Heusler ScCu2In (space group Fm-3m)
functional: DFT (r2SCAN)
crystal density: 7.40 g cm⁻³
energy relative to competing phases: 9 meV per atom
crystal binding energy relative to isolated atoms: 3.91 eV per atom
DOS at the Fermi level: 0.36 per eV per atom